PET-OMAD-S (machine-learned potential) run on InAl₄N₅ (space group Imm2, orthorhombic) finished: unit-cell volume = 227.1 Å³, number of formula units Z = 2
r²SCAN run on PtCu (space group Pmmn, orthorhombic) finished: unit-cell volume = 55.18 Å³, number of atoms in the cell = 4
PBE+D3(BJ) run on WMoTe₄ (space group Pmn2₁, orthorhombic) finished: unit-cell volume = 291.2 Å³, number of formula units Z = 2, volume per atom = 24.27 Å³
r²SCAN run on sulvanite-type Cu₃TaS₄ finished: unit-cell volume = 165.8 Å³, number of atoms in the cell = 8